Calculated properties

Calculations on AuPu(PO4)2 (C2/m) with r2SCAN yield an energy above hull of 99 meV/atom, a cohesive energy of 5.23 eV/atom, a states at Fermi level of 0.15 per eV per atom, an unenhanced Sommerfeld coefficient of 4.3 mJ/(mol K²), a density of 5.04 g/cm³ and a formation energy with spin-orbit coupling of -2.232 eV/atom.
Calculations on TaIr3Ba4O12 (R-3m) with r2SCAN yield a vibrational entropy (50 K) of 46 J/(mol K), a vibrational entropy (100 K) of 146 J/(mol K), a vibrational entropy (200 K) of 332 J/(mol K), a vibrational entropy (298 K) of 478 J/(mol K), a vibrational entropy (600 K) of 786 J/(mol K) and a vibrational entropy (1000 K) of 1030 J/(mol K).
With r2SCAN, we obtain for ErTl (Pm-3m) (remark: 4f levels left out) an energy above hull of 21 meV/atom, a states at Fermi level of 0.72 per eV per atom, an unenhanced Sommerfeld coefficient of 3.38 mJ/(mol K²), a density of 11.81 g/cm³ and a formation energy with spin-orbit coupling of -0.457 eV/atom.
Calculations on Ni2CoGe (F-43m) with PBEsol+DMFT yield an electronic heat capacity coefficient γ of 9.116 mJ/(mol K²).
With r2SCAN, we obtain for Ga9Ni3Sc2 (C2/c) an energy above hull of 38 meV/atom, a cohesive energy of 3.87 eV/atom, a states at Fermi level of 0.51 per eV per atom, an unenhanced Sommerfeld coefficient of 16.9 mJ/(mol K²) and a density of 7.13 g/cm³.
Calculations on MnNb2 (I4/mmm) with r2SCAN yield an energy above hull of 82 meV/atom, a cohesive energy of 5.30 eV/atom, a states at Fermi level of 0.47 per eV per atom, an unenhanced Sommerfeld coefficient of 3.36 mJ/(mol K²) and a density of 8.55 g/cm³.
Calculations on C14 Laves phase Cr2Ti (-2% (0001) biaxial strain) with PBEsol+DMFT yield an electronic heat capacity coefficient γ of 5.775 mJ/(mol K²).
With r2SCAN, we obtain for Ru2Sm (P63/mmc) a states at Fermi level of 0.97 per eV per atom, an unenhanced Sommerfeld coefficient of 6.90 mJ/(mol K²), a density of 10.78 g/cm³ and a net moment without 4f moments of 0.00 μB per formula unit.
With r2SCAN, we obtain for cubic Ni4N an energy above hull of 90 meV/atom, a states at Fermi level of 0.89 per eV per atom, an unenhanced Sommerfeld coefficient of 10.50 mJ/(mol K²) and a density of 8.16 g/cm³.
With r2SCAN, we obtain for PdRh2Zr (P4/mmm) an energy above hull of 43 meV/atom, a cohesive energy of 5.90 eV/atom, a states at Fermi level of 0.91 per eV per atom, an unenhanced Sommerfeld coefficient of 8.56 mJ/(mol K²) and a density of 10.86 g/cm³.
Calculations on Ruddlesden–Popper V2Sr3O7 (I4/mmm) (uniaxially strained by +3.6% along [100]) with PBEsol+DMFT yield an electronic heat capacity coefficient γ of 23.14 mJ/(mol K²).
Calculations on CuPdTi2Hf2 (Cmm2) (2/2 superlattice) with PBEsol+DMFT yield an electronic heat capacity coefficient γ of 8.604 mJ/(mol K²).
Calculations on Al2PdBa (Cmcm) with r2SCAN yield an energy above hull of 0.0 meV/atom, a cohesive energy of 3.97 eV/atom, a states at Fermi level of 0.50 per eV per atom, an unenhanced Sommerfeld coefficient of 4.76 mJ/(mol K²) and a density of 5.01 g/cm³.
Calculations on AuAl2 with Pt substituted for 1 of the 7 Au atoms and Pb for 7 of the 14 Al atoms with r2SCAN (remark: it fails the test of stability) yield a volume change on forming from the elements of 9.52 %, a heat of formation of -0.252 eV/atom and an energy above competing phases of 0.10 eV/atom.
Calculations on Mg2SeS (I-42d) with r2SCAN yield a vibrational entropy (50 K) of 11.2 J/(mol K), a vibrational entropy (100 K) of 35.2 J/(mol K), a vibrational entropy (200 K) of 80.4 J/(mol K), a vibrational entropy (298 K) of 114.0 J/(mol K), a vibrational entropy (600 K) of 180.0 J/(mol K) and a vibrational entropy (1000 K) of 230.0 J/(mol K).
With r2SCAN, we obtain for AgBS2 (I-42d) an isochoric heat capacity (50 K) of 22.4 J/(mol K), an isochoric heat capacity (100 K) of 41.2 J/(mol K), an isochoric heat capacity (200 K) of 67.2 J/(mol K), an isochoric heat capacity (298 K) of 80.4 J/(mol K), an isochoric heat capacity (600 K) of 94.0 J/(mol K) and an isochoric heat capacity (1000 K) of 97.6 J/(mol K).
With r2SCAN+rVV10, we obtain for AuAl5Te8 (P-42m) a vibrational entropy (50 K) of 104 J/(mol K), a vibrational entropy (100 K) of 232 J/(mol K), a vibrational entropy (200 K) of 419 J/(mol K), a vibrational entropy (298 K) of 545 J/(mol K), a vibrational entropy (600 K) of 780 J/(mol K) and a vibrational entropy (1000 K) of 956 J/(mol K).
Calculations on B2 GaCo with PBEsol+DMFT yield an electronic heat capacity coefficient γ of 3.806 mJ/(mol K²).
With r2SCAN+U, we obtain for W3Ca2O8 (Cm) a vibrational entropy (50 K) of 13 J/(mol K), a vibrational entropy (100 K) of 52 J/(mol K), a vibrational entropy (200 K) of 147 J/(mol K), a vibrational entropy (298 K) of 234 J/(mol K), a vibrational entropy (600 K) of 426 J/(mol K) and a vibrational entropy (1000 K) of 585 J/(mol K).
Calculations on D019 Co3Ti with PBEsol+DMFT yield an electronic heat capacity coefficient γ of 23.988 mJ/(mol K²).
Calculations on orthorhombic NiLuO3 with PBEsol+DMFT yield an electronic heat capacity coefficient γ of 13.555 mJ/(mol K²).
With PBEsol+DMFT, we obtain for ordered Ta0.25Nb0.75 (P2/m) an electronic heat capacity coefficient γ of 3.743 mJ/(mol K²).
With r2SCAN+rVV10, we obtain for La6Sb5P (C2/m) an energy above hull of 23 meV/atom, a cohesive energy of 5.12 eV/atom, a states at Fermi level of 0.07 per eV per atom, an unenhanced Sommerfeld coefficient of 2.0 mJ/(mol K²), a density of 6.07 g/cm³ and a formation energy with spin-orbit coupling of -1.552 eV/atom.
With PBEsol+DMFT, we obtain for PtV4 (R-3m) an electronic heat capacity coefficient γ of 14.590 mJ/(mol K²).
With harmonic phonons (r2SCAN+U, with PBEsol+U's Born charges), we obtain for Ti2VO4 (C2/m) a ratio of the lowest phonon gap's upper edge to its lower (1 if there is no gap) by r2SCAN+U of 1, a zero-point energy by r2SCAN+U of 68.3 meV per atom, a vibrational entropy at 298 K by r2SCAN+U of 114.8 J/(mol K) and a harmonic heat capacity at 298 K by r2SCAN+U of 133.0 J/(mol K).
With r2SCAN+rVV10, we obtain for melt-quenched amorphous lanthanum hafnium oxynitride (La0.62Hf0.38O0.935N0.503) (remark: a learned potential made the glass) a vibrational entropy at 300 K of 2.99 k_B per atom and a zero-point energy of 55.2 meV/atom.
Calculations on Fe2Ac2Si2C (C2/m) with r2SCAN yield an energy above hull of 0.0 meV/atom, a cohesive energy of 5.17 eV/atom, a states at Fermi level of 0.18 per eV per atom, an unenhanced Sommerfeld coefficient of 2.94 mJ/(mol K²), a density of 7.50 g/cm³ and a formation energy with spin-orbit coupling of -0.413 eV/atom.
Calculations on TbB3O6 (C2/c) with PBEsol, quasi-harmonic to first order, at constant pressure, with the electrons' part, if any yield a heat capacity at constant pressure at 300 K by PBEsol of 145 J/(mol K).
Calculations on Nb4Ru5Ir (P-1) with r2SCAN yield an energy above hull of 55 meV/atom, a cohesive energy of 6.73 eV/atom, a states at Fermi level of 0.58 per eV per atom, an unenhanced Sommerfeld coefficient of 13.7 mJ/(mol K²), a density of 11.5 g/cm³ and a formation energy with spin-orbit coupling of -0.302 eV/atom.
Calculations on Au2RhY5 (Pbam) with r2SCAN yield an energy above hull of 19 meV/atom, a cohesive energy of 4.85 eV/atom, a states at Fermi level of 0.80 per eV per atom, an unenhanced Sommerfeld coefficient of 15.04 mJ/(mol K²), a density of 7.74 g/cm³ and a formation energy with spin-orbit coupling of -0.765 eV/atom.
With PBEsol+DMFT, we obtain for HfTiZrNi4Si4 (Imm2) an electronic heat capacity coefficient γ of 3.54 mJ/(mol K²).
With r2SCAN, we obtain for Zn5Ag4Hf (P4/mmm) an energy above hull of 46 meV/atom, a cohesive energy of 2.59 eV/atom, a states at Fermi level of 0.33 per eV per atom, an unenhanced Sommerfeld coefficient of 7.8 mJ/(mol K²), a density of 9.75 g/cm³ and a formation energy with spin-orbit coupling of -0.074 eV/atom.